First-principles data

CdAsP (C2, No. 5), temperature: 300, mass of: As, mass: 165.7 / Boltzmann equation in r2SCAN+rVV10, with As's mass set to 165.7 / wave-like tunneling fraction of the lattice thermal conductivity at 300 K from the Boltzmann transport equation in r2SCAN with the mass of one element altered: 1.00 % / 4-phonon to total scattering rate ratio τ_4ph⁻¹/τ_tot⁻¹ for heat-carrying modes with one element's mass rescaled (phonon BTE, r2SCAN, 300 K): 9.0 % / phonon MFP at 50% κ_L accumulation at 300 K from the r2SCAN BTE with the atomic mass of one element modified: 62.4 nm / κ_ph,a (300 K, r2SCAN BTE, modified mass for one atomic species): 5.20 W m-1 K-1 / b-axis lattice thermal conductivity at 300 K (BTE, r2SCAN) with the atomic mass of one element changed: 2.99 W m-1 K-1 / r²SCAN Boltzmann transport lattice thermal conductivity κ_lat along c at 300 K with an artificial mass for one element: 3.51 W m-1 K-1